## Ga$_{4}$PdRh$_{5}$ in P4/mmm
r2SCAN results
N_4d(E$_{F}$) of Rh in states/(eV·Rh atom): 0.74
N_4d(E$_{F}$) of Pd in states/(eV·Pd atom): 1.24
N_4s(E$_{F}$) of Ga in states/(eV·Ga atom): 0.017
N_4p(E$_{F}$) of Ga in states/(eV·Ga atom): 0.088

## HfZr2TiN4 in P2/m
r2SCAN results
N_5d(E$_{F}$) of Hf in states/(eV·Hf atom): 0.32
N_4d(E$_{F}$) of Zr in states/(eV·Zr atom): 0.48
N_3d(E$_{F}$) of Ti in states/(eV·Ti atom): 1.02
N_2p(E$_{F}$) of N in states/(eV·N atom): 0.11

## Sc3AuAl3Ge2 in P-62m
r2SCAN results
N_3d(E$_{F}$) of Sc in states/(eV·Sc atom): 1.02
N_5d(E$_{F}$) of Au in states/(eV·Au atom): 0.22
N_3p(E$_{F}$) of Al in states/(eV·Al atom): 0.30
N_4s(E$_{F}$) of Ge in states/(eV·Ge atom): 0.045
N_4p(E$_{F}$) of Ge in states/(eV·Ge atom): 0.23

## GaMn$_{3}$Hf$_{2}$ in P6$_{3}$/mmc
r2SCAN results
N_5d(E$_{F}$) of Hf in states/(eV·Hf atom): 0.80
N_3d(E$_{F}$) of Mn in states/(eV·Mn atom): 0.62
N_4s(E$_{F}$) of Ga in states/(eV·Ga atom): 0.019
N_4p(E$_{F}$) of Ga in states/(eV·Ga atom): 0.40

## Al$_{2}$Zn$_{5}$Ag in Pbam
r2SCAN results
N_4d(E$_{F}$) of Ag in states/(eV·Ag atom): 0.061
N_3d(E$_{F}$) of Zn in states/(eV·Zn atom): 0.011
N_3p(E$_{F}$) of Al in states/(eV·Al atom): 0.36

## Ca2Ag3 in R-3m
r2SCAN results
N_3d(E$_{F}$) of Ca in states/(eV·Ca atom): 0.41
N_4d(E$_{F}$) of Ag in states/(eV·Ag atom): 0.024

## Ir$_{6}$HfY$_{5}$ in Cmmm
r2SCAN results
N_4d(E$_{F}$) of Y in states/(eV·Y atom): 0.17
N_5d(E$_{F}$) of Hf in states/(eV·Hf atom): 0.22
N_5d(E$_{F}$) of Ir in states/(eV·Ir atom): 0.39

## V3GeC2 in P63/mmc
r2SCAN results
N_3d(E$_{F}$) of V in states/(eV·V atom): 1.20
N_4s(E$_{F}$) of Ge in states/(eV·Ge atom): 0.073
N_4p(E$_{F}$) of Ge in states/(eV·Ge atom): 0.22
N_2p(E$_{F}$) of C in states/(eV·C atom): 0.11